half-Heusler CaAuBi by DFT-PBEsol -> D_calc 9.24 g/cm³, E_hull (compound itself excluded from the hull) -85 meV atom⁻¹, electronic DOS g(EF) 0.11 per eV per atom
ZnTe in F-43m, #216 by DFT-r2SCAN -> D_calc 5.609 g/cm³, ⟨dNN⟩ 2.647 Å, length of lattice vector a 6.114 Å, mean distance d_avg of the 4 nearest atoms from the Zn site 2.647 Å [experimental value: density = 5.636 g/cm³ (cubic, single crystal, 298 K), a = 6.1 Å (300 K)]
In24OsAs7Te24 in Cm, #8 by r2SCAN+rVV10 -> D_calc 5.77 g/cm³, E_hull (compound itself excluded from the hull) 105 meV atom⁻¹, E_coh 3.05 eV/atom, electronic DOS g(EF) 0.17 per eV per atom
CeB in Cmcm, #63 by DFT-r2SCAN -> D_calc 6.20 g/cm³, E_hull (compound itself excluded from the hull) 52 meV atom⁻¹, E_coh 5.45 eV/atom, electronic DOS g(EF) 1.28 per eV per atom